With r2SCAN+rVV10 with HSE06 band edges, we obtain for N at the S position in tetragonal S1 Se3 Sr4 (P4/mmm, #123) (optimal growth conditions for forming the defect) a formation energy at the VBM for charge state +2 of 0.44 eV, a formation energy at the VBM for charge state 0 of 1.66 eV and a formation energy at the VBM for charge state -1 of 3.16 eV. With DFT (r2SCAN), we obtain for triclinic Ag1 O8 Pd1 S2 (P$\bar{1}$, #2) a net magnetic moment μ of 0.00 Bohr magnetons per atom. With DFT (r2SCAN), we obtain for tetragonal Fe1 Rh2 (I4$_1$/amd, #141) a maximum sphere-projected spin moment of 3.31 μ_B, an avg. spin splitting (VBM − 1 eV to VBM) of 0.060 eV, an average spin splitting in the lowest 1 eV of unoccupied states of 0.10 eV, a maximum current spin polarization of 7 % and a min E(other magnetic orders) − min E(altermagnetic orders) of 18 meV per magnetic atom. Calculations on interstitial Mo in rhombohedral YOF (R-3m) with r2SCAN with HSE06 band edges (remark: further charges may be stable) yield a trap level E$_t$ − E$_v$ (+6/+5) of 0.81 eV, a trap depth E$_c$ − E$_t$ (+6/+5) of 5.83 eV, a trap level E$_t$ − E$_v$ (+5/+4) of 0.90 eV, a trap depth E$_c$ − E$_t$ (+5/+4) of 5.74 eV, a trap level E$_t$ − E$_v$ (+4/+3) of 1.90 eV and a trap depth E$_c$ − E$_t$ (+4/+3) of 4.74 eV. With hybrid DFT (HSE06), we obtain for tetragonal Be1 F4 Zn1 (I$\bar{4}$, #82) a calculated energy gap of 8.10 eV. With HSE06 with spin–orbit coupling, we obtain for the junction between GaAs and Zn$_x$Mg$_{1-x}$S (x = 0.375) (substrate: GaAs(110)) a valence band lineup (GaAs measured from Zn$_{0.375}$Mg$_{0.625}$S) of 2.143 eV, a calculated energy gap of GaAs of 1.304 eV and a calculated energy gap of Zn$_{0.375}$Mg$_{0.625}$S of 3.755 eV. Calculations on trigonal Mo2 S1 Se2 Te1 (P3m1, #156) with HSE06 with spin–orbit coupling yield an undoped thermopower at 300 K with ∇T along a of 20 uV/K, an undoped thermopower at 600 K with ∇T along a of 16 uV/K and an undoped thermopower at 900 K with ∇T along a of 8 uV/K. With PBEsol with spin–orbit coupling, we obtain for trigonal C1 N1 Sc4 Sn2 (P$\bar{3}$m1, #164) a plasma frequency ω$_p$ of 4.2 eV, a v$_F$,rms of 0.51 ×10⁶ m/s, a logarithmic average phonon frequency ω$_{log}$ of 21 meV, an Allen–Dynes root-mean-square phonon frequency ω$_2$ of 34 meV, an electron-phonon coupling constant λ times mean square phonon energy of 300 meV² and an energy below which phonons contribute 50% of the EPC constant λ of 22 meV. Calculations on defect stannite ZnGa$_2$S$_4$ with r2SCAN shifted to the HSE06 gap yield a lowest photon energy with direct absorption coefficient α$_{dir}$ ≥ 1 μm⁻¹ of 3.19 eV, a calculated absorption onset relative to the band gap of 0.07 eV, a lowest photon energy with direct absorption coefficient α$_{dir}$ ≥ 10 μm⁻¹ of 4.20 eV, an α$_{direct}$ at λ = 589 nm of 0.00 per μm and a maximum theoretical PV efficiency for a 0.5-micrometer-thick absorber (direct absorption only) of 2.7 %. With r2SCAN+U, we obtain for trigonal Er1 F6 Mo1 (P312, #149) (remark: 4f moments left out; the magnetic order is undecided) a largest atomic magnetic moment of 1.77 μ_B, a magnetization of 0.29 T and a ferromagnetic stabilization energy relative to the lowest competing magnetic order of 0.0 meV per magnetic atom. With r2SCAN+rVV10, we obtain for RbEuI3 (Cmcm) a F$_{vib}$ including zero-point energy at 50 K of 9 meV per atom, a F$_{vib}$ including zero-point energy at 100 K of -3 meV per atom, a F$_{vib}$ including zero-point energy at 200 K of -43 meV per atom, a F$_{vib}$ including zero-point energy at 298 K of -95 meV per atom, a F$_{vib}$ including zero-point energy at 600 K of -301 meV per atom and a F$_{vib}$ including zero-point energy at 1000 K of -633 meV per atom. Calculations on tetragonal Co2 Hf1 Si2 (I4/mmm, #139) ([100]–[001] shear strain: +3.6%) with hybrid DFT (HSE06) yield a wavenumber of the lowest-lying optical phonon at the Brillouin zone centre (negative if imaginary) of 131.9 cm-1. With DFT (r2SCAN), we obtain for tetragonal Ba1 Bi2 O7 Rb2 (I4/mmm, #139) a number of electrons in occupied 4p states per Rb atom of 6.0, an occupied Rb 4p band centre relative to E$_F$ of -8.86 eV, a number of electrons in occupied 5p states per Ba atom of 5.9, an occupied Ba 5p band centre relative to E$_F$ of -9.95 eV, a number of electrons in occupied 6s states per Bi atom of 1.0 and an occupied Bi 6s band centre relative to E$_F$ of -8.57 eV. Calculations on orthorhombic La4 N1 S3 (Cmmm, #65) with DFT (r2SCAN) yield a daylight transmittance of a 10 nm film of 85 %, a hyperbolic window width of 0.00 eV and an average interband ε₂ between 800 and 2500 nm of 22. Calculations on orthorhombic Br5 Li1 Pb1 Rb2 (Cmc2$_1$, #36) with r2SCAN+rVV10 shifted to the HSE06 gap yield a static refractive index n(0) of 1.86, a clamped-ion dielectric permittivity ε(∞) of 3.47, an index of refraction n for 589 nm light of 1.92, a zero-frequency electronic birefringence Δn(0) of 0.045, a birefringence value (Δn) at λ = 589 nm of 0.053 and a V$_d$ of 21. Calculations on orthorhombic Br2 Cl1 I1 Rb4 (Imma, #74) with r2SCAN+rVV10 yield an E above hull of 20 meV per atom, a crystal binding energy relative to isolated atoms of 3.10 eV/atom, a density ρ of 3.35 g/cm³ and a formation energy with SOC of -1.965 eV/atom.